Calculated properties

Na6OTe2 [P-3m1] by DFT-PBEsol => conventional cell volume (Z = 1) 207.3 Å³, volume per atom 23.03 Å³
Hf3Si [P4_2/n] by DFT (r2SCAN) => conventional cell volume 633.3 Å³, number of formula units Z 8
L12 Ti3Al by MACE-MPA-0 (machine-learned potential) => conventional cell volume 66.50 Å³, number of formula units Z 1
InZnGa6 [P4/mmm] by DFT-PBEsol => conventional cell volume (Z = 1) 146.2 Å³, volume per atom 18.28 Å³
alpha-tetrathiafulvalene (C6H4S4) [P2_1/c] by HSE06+D3(BJ) => conventional cell volume 376.1 Å³, number of formula units Z 2
LaNiB [I4_1/acd] by DFT (r2SCAN) => conventional cell volume 810.7 Å³, number of formula units Z 16, volume per atom 16.89 Å³
BaTiO3 [Amm2] by DFT-PBEsol => conventional cell volume 126.8 Å³, number of formula units Z 2, volume per atom 12.68 Å³
Mg2TiAu3 [P4/mmm] by DFT (r2SCAN) => conventional cell volume (6 atoms) 104.1 Å³, volume per atom 17.35 Å³
PbZnSe2 [R-3m] by DFT-PBE => conventional cell volume (hexagonal axes) 291.6 Å³, number of formula units Z 3
MgPtP [F-43m] by DFT (r2SCAN) => conventional cell volume 205.4 Å³, number of formula units Z 4, volume per atom 17.12 Å³
langasite-type La3Ga5SnO14 by hybrid DFT (HSE06) => conventional cell volume (23 atoms) 306.7 Å³
Mg3Cd4HgSe8 [Pm] by DFT (LDA) => conventional cell volume 427.3 Å³, number of atoms in the cell 16, volume per atom 26.71 Å³
Sr4Fe4O11 [I4/mmm] by r2SCAN+U => conventional cell volume (Z = 2) 464.4 Å³, volume per atom 12.22 Å³
NbTaB2 [Pmc21] by r2SCAN+SOC => conventional cell volume (8 atoms) 90.65 Å³, volume per atom 11.33 Å³
Nb6AlGa [Pm-3] by DFT (r2SCAN) => conventional cell volume 138.3 Å³, number of formula units Z 1, volume per atom 17.28 Å³
defect chalcopyrite HgAl2Se4 by DFT-PBEsol => conventional cell volume 354.8 Å³, number of atoms in the cell 14, volume per atom 25.34 Å³